DFT results

Compound & Space group & Case & Functional & Result \\
\hline
Ti3OsIr & P4mm & double counting: fixed, bands: r2scan, kelvin: 600 & r2SCAN+DMFT at 600 K with a fixed double counting & magnetic-ion character at the poorer band edge in DMFT, set to 0 if gapless or if a wide band determines the gap 0.00 %; electronic heat capacity coefficient by DMFT 4.5 mJ/(mol K²) \\
Sc$_4$GeTe$_4$ & C2/m & - & r2SCAN+rVV10 & C$_V$,m at 50 K 76.5 J/(mol K); C$_V$,m at 100 K 153.9 J/(mol K); C$_V$,m at 200 K 201.6 J/(mol K); C$_V$,m at 298 K 214.2 J/(mol K); C$_V$,m at 600 K 221.4 J/(mol K); C$_V$,m at 1000 K 223.2 J/(mol K) \\